1. intermetallic La2GaAl [P4/mmm, No. 123]: DFT-r2SCAN mean net atomic charge of La from Bader analysis 1.15 e, mean net atomic charge of Ga from Bader analysis -1.20 e, mean net atomic charge of Al from Bader analysis -1.11 e
2. GeSi3O8 [P3221, No. 154], point defect N_O, on the 6c site with fractional coordinates (0.06, 0.85, 0.56): r2SCAN with HSE06 band edges (remark: further charges may be stable) acceptor level (−/0) above E_v 3.62 eV, acceptor level (−/0) below E_c 3.35 eV
3. WFeB (tungsten iron boride) [Pnma, No. 62]: DFT-r2SCAN size of the spin moment per iron atom with spin-orbit interaction included 1.99 μB
4. SrCu2(BO3)2 [I4/mcm, No. 140]: DFT-r2SCAN Δa/a (%) per 1% ΔV/V 0.09, relative change in cell parameter c (%) for a relative volume change of 1% 0.81
5. intermetallic CaMgNi [Pnma, No. 62]: DFT-r2SCAN 3d-projected local density of states at the Fermi level per eV per calcium atom 0.30, 3d-projected local density of states at the Fermi level per eV per nickel atom 0.35
6. LaZnSb [P3m1]: r2SCAN+rVV10 interband ε_2 at 3 eV 14, interband ε_2 at 5 eV 10
7. intermetallic Mn3FeIr12 [Im-3m, No. 229]: PBEsol+DMFT calculated band gap 0.00 eV
8. Sr2HgNpS5 [Cmc21]: r2SCAN+rVV10 formation enthalpy -1.77 eV/atom
9. Li2DyTmSe4 [P2/m]: DFT-r2SCAN (remark: 4f levels left out) formation energy relative to the convex hull 1 meV/atom, density 6.03 g cm⁻³
10. intermetallic RhPt4Cu4 [I4/mmm, No. 139]: DFT-r2SCAN mean atomic volume 13.6 A^3/atom
11. KNa2FeO3 (potassium sodium iron oxide) [Pnma, No. 62]: r2SCAN+U electron density-of-states effective mass 0.71 mₑ, 300 K effective density of conduction-band states N_C 1.5e+19 cm⁻³, separation between the lowest conduction band and the next one of the same spin 0.08 eV, effective mass of a hole (m*_h) 9.1 mₑ, DOS effective mass m*_DOS (holes) 12 mₑ, effective density of states in the valence band at 300 K 1e+21 cm⁻³
12. MnPd5Zn4 [P4/mmm]: DFT-r2SCAN (remark: metallic, and in good metals electrons carry most of the heat) B/G 2.42, longitudinal sound velocity 4.93 km/s, shear wave velocity 2.54 km/s, Debye velocity 2.85 km/s, Debye temperature 351 K, minimum lattice contribution to the thermal conductivity 0.96 W/mK
13. β-Ga2O3, (S_O + O_i) complex: DFT-r2SCAN (remark: S_O–O_i(+2) has rearranged away from the named sites) binding energy E_b for S_O^2+ + O_i^0 → (S_O–O_i)^2+ (> 0 is attractive) 2.82 eV
14. Na2BiInBr6 (sodium bismuth indium bromide) [R3, No. 146]: r2SCAN+rVV10 nearest-neighbour bond length d(Bi–Br) 2.86 angstrom, nearest-neighbour bond length d(Na–Br) 2.90 angstrom, nearest-neighbour bond length d(In–Br) 3.18 angstrom
15. delafossite CuGaO2, +0.8% strain applied along the [0001] axis: DFT (LDA) min. optical phonon freq. at Γ (imag. as negative) 135.4 1/cm, orientationally averaged electronic relative permittivity ε_r,∞ 6.017, orientationally averaged refractive index in the long-wavelength limit 2.453, optical anisotropy Δn (n_e − n_o) -0.305
16. Mn3CrTe8 [R-3m]: r2SCAN+rVV10 exfoliation energy normalised by in-plane area 22.0 meV/Å², E_exfol/atom 93 meV/atom, exfoliation energy from a more stable stacking 23.8 meV/Å², density of states D(E_F) of the free-standing layer 0.22 per eV per atom, work function of the layer 5.04 eV
17. Bi2Mg4O9 (bismuth magnesium oxide) [P-3c1, No. 165], start: r²SCAN: GW (G0W0@r2SCAN) calculated band gap 3.58 eV
18. Ba3LaIrO6 (barium lanthanum iridium oxide) [R-3c, No. 167]: r2SCAN+SOC (remark: The holes are so heavy that they may hop rather than move in bands, which the calculation assumes) intrinsic σ/τ along the a axis at 900 K 0.00013 ×10¹⁸ per Ω m s, σ_cc/τ at zero doping and T = 900 K 0.00074 ×10¹⁸ per Ω m s
19. FeAgSn4 [I4/mcm]: DFT-r2SCAN mean atomic volume 21.7 A^3/atom
20. InGeTe [R-3m]: r2SCAN0+SOC calculated band gap 0.40 eV
21. HfMoPt4 [Pmmm]: PET-MAD-S 1.6 (machine-learned potential) min. optical phonon freq. at Γ (imag. as negative) 74.26 1/cm
22. RbKAuAs (rubidium potassium gold arsenide) [P21/m, No. 11]: optB88-vdW min. optical phonon freq. at Γ (imag. as negative) 41.88 1/cm
23. Pt4S5Te3 [Pm]: HSE06+D3(BJ) density of states within about 0.4 eV of the Fermi energy 0.137 states/eV per atom
24. C8H16CuN2O5 [Pmmn, No. 59]: r2SCAN+rVV10 shifted to the HSE06 gap direct absorption onset at α = 1 μm⁻¹ 3.55 eV, calculated blueshift of the absorption onset from the bandgap 0.05 eV, direct absorption onset at α = 10 μm⁻¹ 3.58 eV, absorption coefficient at 589 nm from direct transitions 0.00 per μm, ideal PCE at 0.5 μm absorber thickness (direct transitions only) 0.6 %